DFT-PBE run on indium(I) iodide (InI) (space group #63) finished: effective mass of electrons = 0.19 m_e
r2SCAN+rVV10 run on Mg2SrN2 (space group #194) finished: effective mass of electrons = 0.24 m_e
r2SCAN+rVV10 run on In2SeS (space group #160) finished: effective mass of electrons = 0.15 m_e
DFT-PBE run on magnesium metasilicate (MgSiO3) (space group #155), uniaxial strain ε = -2.4% along [1-100] finished: effective mass of electrons = 0.38 m_e
r2SCAN+D3(BJ)-ATM run on AlHfCN (space group #156) finished: effective mass of electrons = 0.35 m_e
DFT (r2SCAN) run on AgLiTaNbO6 (space group R3) (remark: doubtful) finished: effective mass of electrons = 1.55 m_e
DFT (LDA) run on tetragonal rutile tin dioxide finished: effective mass of electrons = 0.18 m_e [expt.: electron mass = 0.3 m_e (density-of-states)]
DFT-PBEsol run on lithium selenate (Li2SeO4) (space group #63), at the lattice parameters of Li2SO4 finished: effective mass of electrons = 0.75 m_e
GLLB-SC run on rock salt strontium telluride (space group #225) finished: effective mass of electrons = 0.36 m_e
DFT-PBEsol run on Al2PAs (space group #115) finished: effective mass of electrons = 0.29 m_e
DFT (LDA) run on ScLiS2 (space group #166) finished: effective mass of electrons = 0.52 m_e
DFT-PBEsol run on fluorite cadmium fluoride, pressurized to 12 GPa finished: effective mass of electrons = 0.38 m_e [expt.: CdF2 (Fm-3m) at ambient pressure: electron mass = 0.4 m_e]
DFT-PBEsol run on B1 calcium sulfide finished: effective mass of electrons = 0.40 m_e
PW91 run on rutile hafnium oxide (space group #136) finished: effective mass of electrons = 0.72 m_e
WC run on half-Heusler titanium nickel tin, pressurized to 5 GPa finished: effective mass of electrons = 0.74 m_e [expt.: TiNiSn (half-Heusler, F-43m): electron mass = 1.9 m_e (polycrystal, 1.3e+19 carriers per cm³, 298 K, density-of-states, derived from Seebeck coefficient and carrier density, minor Ti6Sn5 and Sn phases, Seebeck and Hall)]
PBE+D3(BJ) run on NaHZnSiO4 (space group P212121) finished: effective mass of electrons = 0.44 m_e